DFT results

The (100) face of Sr2GeAsSb (P-1) (13.5 Å thin film) was studied in PBEsol, where its computed direct gap Eg,dir equals 0.708 eV.
Within r²SCAN, Ni4RuPt3 (C2/m) is found to have a Fermi-level DOS projected onto Ni 3d orbitals (per eV per Ni atom) of 1.49, a Fermi-level DOS projected onto Ru 4d orbitals (per eV per Ru atom) of 0.84 and a Fermi-level DOS projected onto Pt 5d orbitals (per eV per Pt atom) of 0.64.
Within PBEsol, nickel(II) sulfide (NiS) (Fm-3m) is found to have a crystal density of 5.977 g cm⁻³, a mean distance to the closest neighbouring atom of 2.327 Å, a length of lattice vector a of 4.655 Å and a closest interatomic contact involving nickel of 2.327 Å. As measured, NiS (millerite, R3m) has a density of 5.4 g/cm³ (average for natural mineral samples).
CaV2O5 (Cmcm) was studied in r²SCAN+U, where its computed band-gap energy equals 1.93 eV.
ZnZr2Se4 (Fd-3m) was studied in r²SCAN, where its nearest-neighbour Zn–Se distance equals 2.42 Å and its nearest-neighbour Zr–Se distance equals 2.72 Å.
a-Zr-Hf-Nb-Al-O (cation ratio Zr:Hf:Nb:Al = 36:26:23:15) was studied in r²SCAN+rVV10 (remark: a learned potential made the glass), where its harmonic heat capacity at 100 K equals 0.155 J/(g K), its harmonic heat capacity at 150 K equals 0.243 J/(g K), its harmonic heat capacity at 200 K equals 0.313 J/(g K), its harmonic heat capacity at 250 K equals 0.367 J/(g K), its harmonic heat capacity at 300 K equals 0.406 J/(g K) and its harmonic heat capacity at 400 K equals 0.457 J/(g K).
Within r²SCAN+rVV10 with HSE06 band edges, a WSe2(0001)/monoclinic Al2O3(100) stack is found to have a VBM of WSe2 relative to Al2O3 of 2.75 eV and a CBM of WSe2 relative to Al2O3 of -2.47 eV.
Within PBEsol, Ni2Cu7 (P-62m) is found to have a ΔHf of 0.06 eV atom⁻¹.
Within DD-RSH-CAM, a V_S center in Zn3BeS4 (I-42m) (remark: further charges may be stable) is found to have a charge-state transition level (2+/0) referenced to the VBM of 1.93 eV, a charge-state transition level (2+/0) under the CBM of 2.75 eV, a charge-state transition level (0/2−) referenced to the VBM of 4.03 eV and a charge-state transition level (0/2−) under the CBM of 0.65 eV.
Within optB88-vdW, WPdNi2Ge2 (P4mm) (remark: doubtful: it includes the strain energy of another functional's geometry) is found to have a ΔHf of -0.07 eV atom⁻¹.
Holes in C10H12O14Y2 (P-1) was studied in r²SCAN + spin-orbit coupling (remark: The holes are so heavy that they may hop rather than move in bands, which the calculation assumes), where its thermopower at 300 K for a doping level of 1e+18 cm⁻³ equals 678 μV/K, its thermopower at 300 K for a doping level of 1e+19 cm⁻³ equals 480 μV/K, its thermopower at 300 K for a doping level of 1e+20 cm⁻³ equals 282 μV/K and its thermopower at 300 K for a doping level of 1e+21 cm⁻³ equals 87 μV/K.
Within r²SCAN, Na2CuP (Cmcm) is found to have a constant-volume specific heat (Cv, 298 K) of 0.663 J/(g K).